DFT results

Sr3(BH4)3(BO3) (Cmc21)
functional: HSE06 hybrid DFT
calculated energy band gap: 6.05 eV

TiRh4Al3 (P4/mmm)
functional: HSE06 hybrid DFT
calculated energy band gap: 0.00 eV

GeHfO3 (R3m)
functional: HSE06 hybrid DFT
calculated energy band gap: 4.74 eV

Ga2NP (P3m1)
functional: PBEsol+D3(BJ)
calculated energy band gap: 0.00 eV

ordered Sn0.375Ge0.625 (Aem2)
functional: r2SCAN meta-GGA
calculated energy band gap: 0.00 eV

CaMgScIn (F-43m)
functional: DFT-LDA
calculated energy band gap: 0.00 eV

ordered Cs0.5Li0.5InBr4 (R32)
functional: HSE06 hybrid DFT
calculated energy band gap: 3.95 eV

Ni7PtSn8 (P-3m1), -0.75% [1-100] uniaxial strain
functional: HISS
calculated energy band gap: 0.00 eV